trigonal WZrSe3Te (P-3m1) / r2SCAN+rVV10 / unit cell volume (12 atoms) 292.7 Å³ / volume per atom 24.39 Å³
tetragonal Fe2NiW (P4/mmm) / PBEsol / unit cell volume (4 atoms) 45.80 Å³
rhombohedral NaYSe2 (R-3m) / r²SCAN / unit cell volume (hexagonal axes) 306.0 Å³ / number of atoms in the cell 12
MoPt2-type VNi2 / MEAM (force field) (remark: doubtful: it relaxed to a cell whose proportions differ from the given one's by over 8%) / unit cell volume (Z = 2) 72.85 Å³
monoclinic Ti3V2C5 (C2/m) / r2SCAN+SOC / volume of the unit cell (20 atoms) 191.9 Å³ / volume per atom 9.595 Å³
cubic NaHg3 (Pm-3m) / PBEsol+D3(BJ) / unit cell volume (4 atoms) 85.83 Å³
tetragonal La2MgIn9 (P4/mmm) / r²SCAN / cell volume V 313.4 Å³ / number of formula units Z 1
orthorhombic magnesium tetraboride (Pnma) / r²SCAN / unit-cell volume (Z = 4) 177.6 Å³